Calculated properties

[DFT-r2SCAN] Li3Ca4Mg5 [No. 187]: unit cell volume (Z = 1) = 339.1 Å³
[DFT-PBEsol] Al5AsSb4 [No. 44]: unit cell volume = 556.1 Å³, number of formula units Z = 2, volume per atom = 27.80 Å³
[PET-OMAD-S (machine-learned potential)] Ga4NAs3 [No. 215]: unit cell volume (8 atoms) = 155.2 Å³
[DFT-r2SCAN] Ba6Bi2Al12O27 [R3]: unit cell volume (hexagonal axes) = 2128 Å³, number of atoms in the cell = 141
[PET-OMAD-S+D3(BJ) (machine-learned potential)] Sn2SSe3 [No. 10] (remark: doubtful: it relaxed to a cell whose proportions differ from the given one's by over 8%): conventional cell volume = 273.9 Å³, number of formula units Z = 2
[PET-MAD-S 1.6 (machine-learned potential)] AgI [Fm-3m]: cell volume V (8 atoms) = 233.6 Å³
[DFT-HSE06] Ba3MgTe4 [No. 221]: unit-cell volume = 322.1 Å³, number of atoms in the cell = 8
[r2SCAN+D3(BJ)] TaWS4 [P-6m2]: unit cell volume (6 atoms) = 112.1 Å³, volume per atom = 18.68 Å³
[DFT-r2SCAN] CaPdAl2 [No. 63]: unit-cell volume (16 atoms) = 320.0 Å³, volume per atom = 20.00 Å³
[DFT-PBE] Sc2AlN3 [No. 71]: cell volume V = 127.3 Å³, number of formula units Z = 2
[MACE-MPA-0 (machine-learned potential)] Ta5WRu4 [No. 123]: conventional cell volume (Z = 1) = 162.2 Å³
[DFT-r2SCAN] BaNiPbSn3 [Cmcm]: unit cell volume (24 atoms) = 628.1 Å³